DFT results

Q: What does LDA give for ZrPt in Cmcm?
A: The cell volume is 146.6 Å³ and the number of atoms in the cell is 8.

Task: estimate the PBE result for La₂IrSn₄ in Amm2, no. 38.
Answer: unit cell volume (Z = 2) 381.7 Å³ and volume per atom 27.26 Å³

Task: estimate the PBEsol result for TiCu₃ in P6₃/mmc, no. 194.
Answer: volume of the conventional unit cell 100.8 Å³ and number of atoms in the cell 8

Q: What does r²SCANh give for In3AsTe3 in Cm?
A: The unit cell volume (Z = 2) is 478.2 Å³ and the volume per atom is 34.16 Å³.

Task: estimate the PBE result for PtNiGe₂ in Pmc2₁, no. 26.
Answer: conventional cell volume (8 atoms) 122.4 Å³ and volume per atom 15.30 Å³

Q: What does r²SCAN give for Ta₂V₃S₈ in C2/m, no. 12?
A: The unit cell volume (26 atoms) is 473.2 Å³.

Task: estimate the PET-MAD-S 1.6+D3(BJ) (machine-learned potential) result for CaGeF₄ in P4/nmm, no. 129.
Answer: conventional cell volume 157.0 Å³, number of atoms in the cell 12 and volume per atom 13.08 Å³

Task: estimate the HSE06 result for CsMgZn3Bi3 in Pmm2.
Answer: unit cell volume 249.1 Å³ and number of atoms in the cell 8

Q: What does r²SCAN give for AgPbSeI in R3m, no. 160?
A: The cell volume V (hexagonal axes) is 353.0 Å³ and the number of atoms in the cell is 12.

Q: What does r²SCAN give for Nb₂CrMn in P4/mmm, no. 123?
A: The unit cell volume (4 atoms) is 58.08 Å³.

Task: estimate the HSE06 result for CoIrAg in I4mm, no. 107.
Answer: conventional cell volume (Z = 2) 88.33 Å³ and volume per atom 14.72 Å³

Q: What does Stillinger-Weber (force field) give for Cd₃Zn₂Se₃TeS in Cm, no. 8?
A: The unit cell volume is 521.6 Å³ and the number of formula units Z is 2.